Computed values

RbCu3S2 [C2/m] was studied in DFT-r2SCAN, where its highest polar longitudinal frequency equals 315 cm-1.
Within r2SCAN+rVV10 with HSE06 band edges, RbNdS2(10-11) deposited on K2PtCl4(111) (remark: 4f levels left out) is found to have a valence offset (film less substrate) of 1.24 eV and a conduction offset (film less substrate) of 1.25 eV.
TaSe2 [Ama2] was studied in r2SCAN+D4, where its barrier to sliding equals 0.15 meV/Å² and its barrier to sliding, at the harder gap if there are two equals 0.15 meV/Å².
hexagonal strontium nickelate [P63/mmc] (6 GPa) was studied in vdW-DF, where its mean electron mass equals 1.33 m_e.
Cl substituting for O (next to 1 Cu and 2 Mo) in CuMoO4-III [P-1] (6.25% Cl) was studied in SOGGA (remark: not the ground state; doubtful: the moment doesn't fit the electron count, so bands are partly filled on this k-mesh), where its net spin moment of the cell equals 1.574 μB and its largest spin moment on one atom equals 0.457 μB.
HfO2(010) (Pbca) covered by Gd2BiO2(101) was studied in r2SCAN+rVV10 (remark: this method failed a lab check: work of separation), where its work of separation equals 2.23 J/m².
Within r2SCAN+DMFT at 600 K with U = 6.6 eV and a fixed double counting, tetragonal Fe2Pt intermetallic [I4/mmm] (u: 6.6, double counting: fixed, bands: r2scan, kelvin: 600) is found to have a magnetic ions' share of the states at the poorer edge of the gap by DMFT, taken as 0 if there is no gap or a wide band sets it of 0.00 %.
Within r2SCAN+rVV10, triclinic ZnInGaTe3S [P1] is found to have a calculated band gap of 1.48 eV.
monoclinic barium aluminum nitride (Ba3AlN3) [P21/c] was studied in r2SCAN+rVV10, where its bulk modulus equals 69 GPa.
The (10-2) surface of CaPbLuTaO6 [P21] was studied in DFT-r2SCAN, where its surface energy equals 1.18 J/m2.
Ir3Cu [R-3m] was studied in DFT-r2SCAN, where its plasma energy equals 7.7 eV, its root mean square Fermi speed equals 0.68 ×10⁶ m/s, its coupling weighted logarithmic mean phonon energy equals 17 meV, its coupling weighted root mean square phonon energy equals 18 meV, its lambda times mean square phonon energy equals 100 meV² and its phonon energy below which half of lambda lies equals 18 meV.
The (100) surface of Y3Au2In [P4/mmm] (ending in half a plane of Au2In over 3 Y) was studied in DFT-r2SCAN, where its surface energy equals 1.29 J/m2.
monoclinic francium rubidium zinc oxide (FrRb5Zn2O5) [Cm] was studied in DFT-r2SCAN, where its energy above hull equals 0.0 meV/atom, its density equals 4.84 g/cm³ and its formation energy with spin-orbit coupling equals -1.363 eV/atom.
Within DFT-HSE06, Sc substituting for Sn in RhSn2 [I4/mcm] (1 in 16) is found to have a substitution energy of -1.54 eV.
Within r2SCAN+rVV10, monoclinic thallium promethium actinium telluride (Tl3Pm2AcTe6) [C2/m] is found to have a volume of 36.9 Å³/atom.
Within DFT-r2SCAN, Sc7Al3 [Immm] (remark: metallic, and in good metals electrons carry most of the heat) is found to have a bulk over shear modulus of 1.61, a longitudinal sound speed of 6.50 km/s, a transverse sound speed of 3.79 km/s, a mean sound speed of 4.21 km/s, a Debye temperature of 450 K and a minimum lattice thermal conductivity of 1.0 W/(m K).
monoclinic calcium aluminum phosphide (Ca4AlP) [P2/c] was studied in DFT-r2SCAN, where its width of hyperbolic range equals 0.00 eV and its mean interband ε2 from 800 to 2500 nm equals 15.
Within DFT-r2SCAN, Mn3Ga2Al [Cmmm] is found to have a bulk modulus of 100 GPa.
Within DFT-r2SCAN, the (0 1 0) facet of orthorhombic barium calcium copper fluoride (BaCaCuF6) [Imma] (terminated by half a plane of F over Cu and, on the other side, terminated by half a plane of F over BaCaF2) is found to have a mean surface energy of 0.31 J/m², an empty surface states below conduction bottom of 0.29 eV and a mean tensile surface stress averaged over directions of -0.7 N/m.
Within DFT-r2SCAN, ZrSi2GeO8 [Cm] is found to have an energy of formation of -2.63 eV/atom.
monoclinic titanium tungsten nitride (Ti3WN6) [Pm] was studied in DFT-r2SCAN, where its density equals 6.67 g/cm³, its cohesive energy equals 6.24 eV/atom and its states at Fermi level equals 0.08 per eV per atom.
Within r2SCAN with spin–orbit coupling, monoclinic Ca2TeO5 [C2/c] is found to have a r2SCAN gap with the coupling of 3.39 eV.
Within DFT (LDA), orthorhombic barium zinc platinum oxide (BaZnPt2O6) [Amm2] is found to have a hole mass (harmonic mean over directions) of 3.200 m_e.
monoclinic C8H12Cu2O8P2 [P21/c] was studied in r2SCAN+rVV10, where its energy above hull equals 118 meV/atom, its cohesive energy equals 4.76 eV/atom and its density equals 2.41 g/cm³.